DFT-r2SCAN gives CaSc3Pt8 [R3m] a resistivity–mean free path product along the worst axis of 18.2 ×10⁻¹⁶ Ω m². DFT-r2SCAN predicts that Ba2ZnAl5 [Cmcm] has a resistivity–mean free path product along the worst axis of 40.6 ×10⁻¹⁶ Ω m² and a current spin polarization of -10 %. r²SCAN+rVV10 predicts that LaAgSb [P6_3/mmc] has a resistivity–mean free path product along the worst axis of 198 ×10⁻¹⁶ Ω m². DFT-r2SCAN predicts that La8Ag2Au [C2/m] has a resistivity–mean free path product along the worst axis of 29.8 ×10⁻¹⁶ Ω m². DFT-r2SCAN predicts that Nb3Se4 [P6_3/m] has a resistivity–mean free path product along the worst axis of 296 ×10⁻¹⁶ Ω m². DFT-r2SCAN predicts that CaScMg2Au4 [R-3m] has a resistivity–mean free path product along the worst axis of 14.8 ×10⁻¹⁶ Ω m². DFT-r2SCAN predicts that HfCu9In2 [R-3m] has a resistivity–mean free path product along the worst axis of 13.3 ×10⁻¹⁶ Ω m². DFT-r2SCAN predicts that La2PdAu3Ge4 [P-4m2] has a resistivity–mean free path product along the worst axis of 28.9 ×10⁻¹⁶ Ω m². DFT-r2SCAN gives Ta5Nb2 [I4/mmm] a resistivity–mean free path product along the worst axis of 6.35 ×10⁻¹⁶ Ω m². DFT-r2SCAN gives ZrMnP [P21/m] a resistivity–mean free path product along the worst axis of 36.5 ×10⁻¹⁶ Ω m² and a current spin polarization of -4 %. DFT-r2SCAN gives Mg5Nb3N8 [R-3m] a resistivity–mean free path product along the worst axis of 32.9 ×10⁻¹⁶ Ω m². DFT-r2SCAN gives Y3Pd2Al7 [R-3m] a resistivity–mean free path product along the worst axis of 27.1 ×10⁻¹⁶ Ω m². DFT-r2SCAN gives Ti4Mo2C3As3 [C2/c] a resistivity–mean free path product along the worst axis of 31.8 ×10⁻¹⁶ Ω m². DFT-r2SCAN predicts that Ca2Cu3Al5 [Ibam] has a resistivity–mean free path product along the worst axis of 16.3 ×10⁻¹⁶ Ω m². DFT-r2SCAN predicts that CeAc4N5 [I4] has a resistivity–mean free path product along the worst axis of 138 ×10⁻¹⁶ Ω m². DFT-r2SCAN gives BaAu4Al8Ge [P4mm] a resistivity–mean free path product along the worst axis of 83.4 ×10⁻¹⁶ Ω m². DFT-r2SCAN gives Mn2Ni9In [P4/mmm] a resistivity–mean free path product along the worst axis of 13.8 ×10⁻¹⁶ Ω m² and a current spin polarization of 60 %. DFT-r2SCAN predicts that Zr2Ir2Au [P4/mbm] has a resistivity–mean free path product along the worst axis of 20.3 ×10⁻¹⁶ Ω m². DFT-r2SCAN gives La4RuRh2 [C2/m] a resistivity–mean free path product along the worst axis of 42.1 ×10⁻¹⁶ Ω m². DFT-r2SCAN predicts that NbCoP [Pnma] has a resistivity–mean free path product along the worst axis of 25.8 ×10⁻¹⁶ Ω m² and a current spin polarization of 41 %. DFT-r2SCAN gives Rh6Al5Si [Immm] a resistivity–mean free path product along the worst axis of 21.8 ×10⁻¹⁶ Ω m². DFT-r2SCAN gives ScAu2Al4 [Pnma] a resistivity–mean free path product along the worst axis of 67.6 ×10⁻¹⁶ Ω m². DFT-r2SCAN gives BaCuIn2Ge [I4mm] a resistivity–mean free path product along the worst axis of 51.4 ×10⁻¹⁶ Ω m². DFT-r2SCAN predicts that La2ScPd9 [P4/mmm] has a resistivity–mean free path product along the worst axis of 36.6 ×10⁻¹⁶ Ω m². DFT-r2SCAN gives La2Ru2CP2 [C2/m] a resistivity–mean free path product along the worst axis of 29.8 ×10⁻¹⁶ Ω m². DFT-r2SCAN predicts that IrCuZn2 [Pmmn] has a resistivity–mean free path product along the worst axis of 17.3 ×10⁻¹⁶ Ω m². DFT-r2SCAN predicts that Zr5TaSi4 [P4/m] has a resistivity–mean free path product along the worst axis of 15.9 ×10⁻¹⁶ Ω m². DFT-r2SCAN gives V2Pd3Pt4 [C2/m] a resistivity–mean free path product along the worst axis of 22.7 ×10⁻¹⁶ Ω m². DFT-r2SCAN gives Ti3Ta2MoB4 [Amm2] a resistivity–mean free path product along the worst axis of 15.8 ×10⁻¹⁶ Ω m². DFT-r2SCAN gives CsCo2P2 [I4/mmm] a resistivity–mean free path product along the worst axis of 237 ×10⁻¹⁶ Ω m². DFT-r2SCAN predicts that YPdSb [P6_3mc] has a resistivity–mean free path product along the worst axis of 210 ×10⁻¹⁶ Ω m². DFT-r2SCAN predicts that Hf2ZrCu9 [R-3m] has a resistivity–mean free path product along the worst axis of 22.1 ×10⁻¹⁶ Ω m² and a current spin polarization of -16 %.